CuMnP2O7 (space group C2, no. 5) by r2SCAN + SOC -> orbital moment μL of Cu for b-axis magnetisation 0.034 μ_B, orbital moment μL of Mn for b-axis magnetisation -0.002 μ_B, mL(Cu) with the spin axis along [0.65 0 1] 0.034 μ_B, mL(Mn) with the spin axis along [0.65 0 1] -0.002 μ_B
TiCrGe (space group P-62m, no. 189) by r2SCAN + SOC -> orbital moment μL of Ti for spins parallel to the c axis -0.008 μ_B
Nb3VSe6 (space group P6322, no. 182) by r2SCAN + SOC -> orbital moment μL of V for spins parallel to the c axis -0.019 μ_B, μ_orb of V (spins ∥ a) -0.015 μ_B
Mg2Co2Sn (space group P4/mbm, no. 127) by r2SCAN + SOC -> orbital moment μL of Co for spins parallel to the c axis 0.079 μ_B, μ_orb of Co (spins ∥ a) 0.076 μ_B
CaMg6VO8 (space group P4/mmm, no. 123) by r2SCAN + SOC -> orbital moment μL of V for spins parallel to the c axis -0.022 μ_B, μ_orb of V (spins ∥ a) -0.024 μ_B
ScHfFeRu (space group P4mm) by r2SCAN + SOC -> orbital moment μL of Fe for spins parallel to the c axis 0.083 μ_B, μ_orb of Fe (spins ∥ a) 0.059 μ_B
VCr2Ga (space group Ama2) by r2SCAN + SOC -> orbital moment μL of V for spins parallel to the c axis -0.021 μ_B
Fe2Bi3 (space group R-3c, no. 167) by r2SCAN + SOC -> orbital moment μL of Fe for spins parallel to the c axis 0.197 μ_B, μ_orb of Fe (spins ∥ a) 0.169 μ_B
CrHfVO6 (space group P42nm, no. 102) by r2SCAN + SOC -> orbital moment μL of Cr for spins parallel to the c axis -0.028 μ_B, orbital moment μL of V for spins parallel to the c axis -0.005 μ_B, μ_orb of Cr (spins ∥ a) -0.027 μ_B, μ_orb of V (spins ∥ a) -0.005 μ_B
Mn2NiSi (space group I-4m2, no. 119) by r2SCAN + SOC -> orbital moment μL of Ni for spins parallel to the c axis 0.002 μ_B, μ_orb of Ni (spins ∥ a) 0.000 μ_B
MnFe2InC (space group C2/m, no. 12) by r2SCAN + SOC -> orbital moment μL of Fe for b-axis magnetisation 0.047 μ_B
Fe14NiRh (space group Cmmm, no. 65) by r2SCAN + SOC -> μ_orb of Ni (spins ∥ a) 0.064 μ_B, orbital moment μL of Ni for b-axis magnetisation 0.059 μ_B
Zr3CoC (space group Cmcm, no. 63) by r2SCAN + SOC -> orbital moment μL of Co for b-axis magnetisation 0.052 μ_B
Ti2Ni9Cu (space group P4/mmm) by r2SCAN + SOC -> orbital moment μL of Ti for spins parallel to the c axis -0.003 μ_B, orbital moment μL of Cu for spins parallel to the c axis 0.005 μ_B, μ_orb of Ti (spins ∥ a) -0.002 μ_B, μ_orb of Cu (spins ∥ a) 0.004 μ_B
B2 MnNi (space group Pm-3m, no. 221) by r2SCAN + SOC -> μ_orb of Mn (spins ∥ a) 0.007 μ_B, μ_orb of Ni (spins ∥ a) 0.048 μ_B
CuZnRuO4 (space group Imma, no. 74) by r2SCAN + SOC -> orbital moment μL of Cu for b-axis magnetisation 0.025 μ_B
WMnP (space group Pnma, no. 62) by r2SCAN + SOC -> orbital moment μL of Mn for b-axis magnetisation 0.087 μ_B
Th6Mn23-type Lu6Fe23 by r2SCAN + SOC -> μ_orb of Lu (spins ∥ a) -0.015 μ_B
MoNiPt6 (space group P4/mmm, no. 123) by r2SCAN + SOC -> orbital moment μL of Ni for spins parallel to the c axis 0.065 μ_B, orbital moment μL of Ni for b-axis magnetisation 0.044 μ_B
Hf6MnCo5 (space group Cmmm, no. 65) by r2SCAN + SOC -> orbital moment μL of Mn for spins parallel to the c axis 0.001 μ_B
MnNi4Ir (space group Cmmm) by r2SCAN + SOC -> orbital moment μL of Mn for b-axis magnetisation 0.079 μ_B, orbital moment μL of Ir for b-axis magnetisation -0.046 μ_B
V5W4Fe (space group P4/mmm, no. 123) by r2SCAN + SOC -> orbital moment μL of Fe for spins parallel to the c axis 0.048 μ_B, μ_orb of Fe (spins ∥ a) 0.058 μ_B
Ni2Cu3 (space group R-3m) by r2SCAN + SOC -> orbital moment μL of Ni for spins parallel to the c axis 0.037 μ_B, μ_orb of Ni (spins ∥ a) 0.028 μ_B
FePd4Cu (space group Cmmm) by r2SCAN + SOC -> μ_orb of Cu (spins ∥ a) 0.006 μ_B, orbital moment μL of Cu for spins parallel to the c axis 0.005 μ_B
MnCoNiAl (space group F-43m) by r2SCAN + SOC -> μ_orb of Mn (spins ∥ a) 0.009 μ_B, μ_orb of Co (spins ∥ a) 0.033 μ_B, μ_orb of Ni (spins ∥ a) 0.025 μ_B
Li3MoCl6 (space group P-31c, no. 163) by r2SCAN + SOC -> orbital moment μL of Mo for spins parallel to the c axis -0.054 μ_B, Mo orbital moment for magnetization along [1 −1 0] -0.054 μ_B
CoRhIrPt (space group P4mm, no. 99) by r2SCAN + SOC -> orbital moment μL of Co for spins parallel to the c axis 0.088 μ_B
Pb2CuCl6 (space group P21/c, no. 14) by r2SCAN + SOC -> Cu orbital moment for magnetization along [104] 0.022 μ_B, mL(Cu) with the spin axis along [1 0 0.26] 0.040 μ_B
Cs2LiGdI6 (space group Fm-3m) by r2SCAN + SOC -> μ_orb of Gd (spins ∥ a) 0.024 μ_B
LiCoAs (space group P4/nmm, no. 129) by r2SCAN + SOC -> Co orbital moment for magnetization along [1 −1 0] 0.047 μ_B, Co orbital moment for magnetization along [110] 0.030 μ_B
Mn2Pd2PtCu2 (space group C2/m, no. 12) by r2SCAN + SOC -> orbital moment μL of Cu for b-axis magnetisation 0.005 μ_B
ScTiAl4 (space group F-43m, no. 216) by r2SCAN + SOC -> μ_orb of Ti (spins ∥ a) -0.011 μ_B